compound; symmetry; system; theory; remark; result
Sc2FeC2; C2/m; -; r2SCAN meta-GGA; -; "density of states within about 0.2 eV of the Fermi level 0.474 states/eV per atom; spin polarisation near the Fermi level -29.05 %; largest spin moment on one atom 1.895 μB"
C14H14N2NiO5S2; P-1; -; r2SCAN+rVV10; -; bulk modulus 15 GPa
ZrSnSe4; Cmc2_1; -; r2SCAN+rVV10; -; "mean Bader basin volume (Zr) 13.5 Å³; mean Bader basin volume (Sn) 22.1 Å³; mean Bader basin volume (Se) 30.9 Å³"
rhombohedral LaNiO3; -; -; r2SCAN+U; -; "rms displacement along one axis at 298 K (La) 0.071 Å; rms displacement along one axis at 298 K (Ni) 0.055 Å; rms displacement along one axis at 298 K (O) 0.090 Å"
α-silicon nitride; P31c; aluminum dopant on a silicon site (Al(Si)), 6c lattice site at (0.09, 0.83, 0.29) in reduced coordinates; HSE06 hybrid DFT; further charges may be stable; "zero phonon line (electron capture at charge 0) 5.39 eV; relaxation energy (electron capture at charge 0) 0.84 eV; mean phonon energy (electron capture at charge 0) 89 meV; lower bound on the Huang Rhys factor (electron capture at charge 0) 9.5; classical barrier to nonradiative capture (electron capture at charge 0) 6.14 eV; emission peak if radiative (electron capture at charge 0) 4.55 eV"
Ni2CrTi3(PO4)6; R3; -; r2SCAN+U; -; calculated least direct gap 0.65 eV
Sc4CuGa; Cm; -; r2SCAN meta-GGA; -; volume 20.7 Å³/atom
Li4ScPu3Se8; R-3m; -; r2SCAN meta-GGA; -; "nearest neighbours (Sc–Se) 2.77 Å; nearest neighbours (Li–Se) 2.83 Å; nearest neighbours (Pu–Se) 2.90 Å"
K2BaPa2O7; I4/mmm; -; r2SCAN shifted to the HSE06 gap; -; "onset of direct absorption at 1 per μm 5.47 eV; calculated onset above band gap 0.44 eV; onset of direct absorption at 10 per μm 6.03 eV; direct absorption at 589 nm 0.00 per μm; efficiency of an ideal solar cell 0.5 μm thick by direct absorption 0.0 %"
Rb3Cd2Cl7; I4/mmm; -; HSE06 hybrid DFT; -; calculated band gap 3.92 eV
CoS2; Pnma; -; r2SCAN meta-GGA; -; distance to the next valence band 0.00 eV
La2PtGe; P2_1/m; -; r2SCAN meta-GGA; -; elastic constant (C46) 0.4 GPa
Ir4Sb4TeS3; R3; -; MACE-MPA-0+D3(BJ) (machine-learned potential); -; "shear modulus (Hill average) 80.93 GPa; Young's modulus (Hill average) 207.9 GPa; highest zone-centre vibration of the computed cell 321.3 cm⁻¹; energy of mixing from IrSbTe and IrSbS in the P213 structure 42.59 meV/atom; Poisson's ratio (Hill average) 0.284; longitudinal speed of sound in a polycrystal 5.039 km/s"
Ag3SiF7; Cm; (100) biaxial strain, ε = +3%; DFT (PBEsol); -; lowest optical phonon at the zone centre (negative if imaginary) 23.77 cm⁻¹
P4/mmm TiAlN2(001) [rock salt (100)] on P2/c LuTaO4(010); -; -; r2SCAN+rVV10; this method failed a lab check: work of separation; work of separation 1.12 J/m²
Sr2AsI; -; (11-20) film, about 9 Å thick (on the ordered crystal's own axes); BEEF-vdW; -; ionization potential 3.74 eV
HfZr3W8; R3m; -; r2SCAN meta-GGA; -; "elastic constant (C11) 357 GPa; elastic constant (C12) 163 GPa; elastic constant (C13) 155 GPa; elastic constant (C33) 364 GPa; elastic constant (C44) 89.5 GPa; elastic constant (C14) -10.6 GPa"
Tl2ThI4Br2; C2/m; -; r2SCAN+rVV10; -; "electrons per atom (filled shells, Tl 6s) 2.0; band centre from the valence band top (filled shells, Tl 6s) -3.89 eV; electrons per atom (filled shells, Tl 6p) 0.8; electrons per atom (filled shells, Th 6d) 2.2; electrons per atom (filled shells, Th 5f) 0.6; band centre from the valence band top (filled shells, Th 5f) -0.92 eV"
Sc3SiC; P4/mbm; -; r2SCAN meta-GGA; -; calculated band gap 0.00 eV
Cu2GaAsSe4; I-42m; -; HSE06 hybrid DFT; -; calculated band gap 0.48 eV
ThPu2I6; R3m; -; r2SCAN+rVV10; -; formation energy -1.30 eV/atom
AgCuF6; R-3; +2.4% biaxial (11-20) strain at constant perpendicular cell length; DFT (PBEsol); -; lowest optical phonon at the zone centre (negative if imaginary) 66.89 cm⁻¹
Zr4MoAl3; I4/mmm; -; DFT (PBEsol); doubtful: it relaxed to a cell whose proportions differ from the given one's by over 8%; formation energy -0.35 eV/atom
Th3P4-type Th3As4; -; -; r2SCAN meta-GGA; -; "shear modulus 55 GPa; Young's modulus 140 GPa"